DFT results

r²SCAN predicts that CuAu4ZnAl2 (space group R-3m, No. 166) has a R at λ = 450 nm of 67 %, a R at λ = 550 nm of 67 %, a R at λ = 633 nm of 66 % and a R at λ = 650 nm of 66 %. r²SCAN gives MgRh5In4 (space group P4/mmm, No. 123) a R at λ = 450 nm of 48 %, a R at λ = 550 nm of 51 %, a R at λ = 633 nm of 53 % and a R at λ = 650 nm of 54 %. r²SCAN predicts that MoRuP (space group P-62m) has a R at λ = 450 nm of 53 %, a R at λ = 550 nm of 59 %, a R at λ = 633 nm of 59 % and a R at λ = 650 nm of 60 %. r²SCAN predicts that Ti5N2 (space group C2/c) has a R at λ = 450 nm of 48 %, a R at λ = 550 nm of 50 %, a R at λ = 633 nm of 49 % and a R at λ = 650 nm of 49 %. r²SCAN gives Ni4AlGe3 (space group Cm, No. 8) a R at λ = 450 nm of 44 %, a R at λ = 550 nm of 51 %, a R at λ = 633 nm of 53 % and a R at λ = 650 nm of 53 %. r²SCAN gives CaYCuAu (space group Amm2, No. 38) a R at λ = 450 nm of 46 %, a R at λ = 550 nm of 59 %, a R at λ = 633 nm of 68 % and a R at λ = 650 nm of 68 %. r²SCAN gives Y2Pd4CuP3 (space group P-4m2) a R at λ = 450 nm of 40 %, a R at λ = 550 nm of 44 %, a R at λ = 633 nm of 50 % and a R at λ = 650 nm of 51 %. r²SCAN predicts that Ta5VFe4 (space group P4/mmm, No. 123) has a R at λ = 450 nm of 55 %, a R at λ = 550 nm of 54 %, a R at λ = 633 nm of 57 % and a R at λ = 650 nm of 57 %.